DFT results

Compound & Space group & Theory & Result \\
\hline
cubic calcium gold arsenide Ca2AuAs & #225 & r²SCAN & energy above hull 57 meV/atom; cohesive energy 3.71 eV/atom; density 6.20 g/cm³; formation energy with spin-orbit coupling -1.079 eV/atom \\
orthorhombic Ba4 Bi4 Hf1 K4 O24 Sn3 & #69 & HSE & calculated band gap with spin-orbit coupling 0.77 eV \\